KBa2O(PO4) (I4/mcm) was studied in r2SCAN+U, at the ground state's structure, where its predicted Ce³⁺ 5d level position below the host CBM equals 0.99 eV.